DFT results

1. tetragonal AlCo$_{8}$ [I4/mmm]: r2SCAN meta-GGA unit-cell volume (Z = 2) 199.4 Å³, volume per atom 11.08 Å³